Computed values

Compound & Space group & Method & Result \\
\hline
Hf$_{2}$ZnN & R$\bar{3}$m, #166 & r²SCAN & nearest neighbours (Hf–N) 2.24 Å; nearest neighbours (Hf–Zn) 2.87 Å \\
Y$_{3}$Au$_{2}$In & P4/mmm, #123 & r²SCAN & mean Bader basin volume (Y) 16.4 Å³; mean Bader basin volume (Au) 31.2 Å³; mean Bader basin volume (In) 33.6 Å³ \\
Tl$_{2}$C$_{2}$O$_{4}$ & P2$_{1}$/c, #14 & r2SCAN + spin-orbit coupling & r2SCAN gap with the coupling 3.11 eV \\
ordered In$_{0.25}$Al$_{0.75}$Sb & P$\bar{4}$3m, #215 & r2SCAN+rVV10 & elastic constant (C11) 81.2 GPa; elastic constant (C12) 40.9 GPa; elastic constant (C44) 37.6 GPa \\